## Cs₂PdC₂ (P-3m1)
PBE results
unit cell volume (5 atoms): 154.5 Å³

## TlBiSe₂ (R-3m)
PET-OMAD-S (machine-learned potential) results
unit cell volume (hexagonal axes): 343.4 Å³
number of atoms in the cell: 12

## IrB₃ (P6₃/mmc)
PET-OMat-S (machine-learned potential) results
unit cell volume: 68.87 Å³
number of formula units Z: 2

## LuInCr₂O₈ (P-3m1)
optB88-vdW results
unit cell volume (12 atoms): 203.3 Å³

## Ca₂La₈Cr₅Ti₅O₃₀ (P-1)
r²SCAN+U results
unit cell volume (Z = 1): 595.0 Å³

## monoclinic Ga2S3 (Cc)
PBE results
unit cell volume: 456.7 Å³
number of atoms in the cell: 20

## CaPt₂O₄ (P4₂/mmc)
PBEsol results
unit cell volume: 181.7 Å³
number of atoms in the cell: 14

## FeNi2 (P-62m)
EAM (force field) results
unit cell volume (Z = 3): 98.46 Å³

## CsRbSn₂F₆ (Amm2)
r²SCAN results
unit cell volume: 456.6 Å³
number of formula units Z: 2
volume per atom: 22.83 Å³

## BaPd₂P₂ (P4/mmm)
r²SCAN results
unit cell volume (5 atoms): 104.5 Å³
volume per atom: 20.91 Å³

## rock-salt NbC
LDA results
unit cell volume (8 atoms): 86.72 Å³

## BaAl₂Cd₂ (I4/mmm)
HSE06 results
unit cell volume (10 atoms): 260.6 Å³